According to DFT-r2SCAN, NpHg$_2$Cd$_2$ [C2/m, #12] has a magnetic moment per formula unit of 0.00 μB.

According to DFT-r2SCAN, BaSc(PO4)2 [P-3m1] has a magnetic moment per formula unit of 1.00 μB.

According to PBEsol+U, orthorhombic MnO4W [Cmcm] (remark: not the ground state) has a magnetic moment per formula unit of 5.00 μB.

According to DFT-PBE, Hf$_4$Ti$_4$Co$_7$In$_{15}$ [Imm2, #44] has a magnetic moment per formula unit of 0.06 μB.

At the DFT-PBE level, SrUAu$_6$Si$_2$ [P4mm, #99] shows a magnetic moment per formula unit of 0.00 μB.

At the MN15-L level, Co$_6$PtNi$_2$ [P$\bar{3}$m1, #164] (remark: another spin order may be lower) shows a magnetic moment per formula unit of 13.11 μB.

At the MS0 level, Ba$_2$CuAgNi$_2$F$_{12}$ [C2, #5] (remark: another spin order may be lower) shows a magnetic moment per formula unit of 4.00 μB.

According to revTPSS, Mn$_2$GaGe [Fm$\bar{3}$m, #225] (remark: another spin order may be lower) has a magnetic moment per formula unit of 2.67 μB.

At the DFT-HSE06 level, RuCd$_2$ [P4/mmm, #123] (remark: another spin order may be lower) shows a magnetic moment per formula unit of 0.73 μB.

At the r2SCAN+rVV10 level, Tl9NpTe6 [I4/m] shows a magnetic moment per formula unit of 4.0 μB.

According to DFT-r2SCAN, VRe [Pm$\bar{3}$m, #221] has a magnetic moment per formula unit of 0.00 μB.

At the DFT-r2SCAN level, PdTe [P4$_2$/mmc, #131] shows a magnetic moment per formula unit of 0.00 μB.

According to DFT-r2SCAN, LiBa4B3N6 [R3m] has a magnetic moment per formula unit of 0.00 μB.

At the r2SCAN+rVV10 level, CsMo$_{30}$Sb$_{12}$P$_{24}$ [Pm, #6] shows a magnetic moment per formula unit of 0.00 μB.

According to DFT-r2SCAN, ZnZrO$_3$ [P2$_1$, #4] has a magnetic moment per formula unit of 0.00 μB.

At the r2SCAN+rVV10 level, TlAuCl$_2$ [I4/mcm, #140] shows a magnetic moment per formula unit of 0.00 μB.